First-principles data

MoO₆Re (space group P4/mmm, No. 123) was studied in r2SCAN, where its color coordinate difference a* − b* equals 12.